Calculations on chalcopyrite CdSnAs2 [I-42d] with r²SCAN, corrected for spin-orbit coupling yield a ΔEf of -0.20 eV/atom. In the lab, CdSnAs2 (I-42d) shows a formation enthalpy of -60.7 kJ/mol.